Simulation summary

crystal	space group	theory	result
chalcopyrite magnesium germanium arsenide	-	full matrix elements in PBEsol, on HSE06's bands	electron mobility calculated with full electron–phonon matrix elements 3700 cm2/V·s; μh from full matrix elements 560 cm2/V·s
MoMgN2	P63/mmc	full matrix elements in PBEsol, on HSE06's bands	electron mobility calculated with full electron–phonon matrix elements 170 cm2/V·s
Al3ScN4	Cm	full matrix elements in PBEsol, on HSE06's bands	electron mobility calculated with full electron–phonon matrix elements 600 cm2/V·s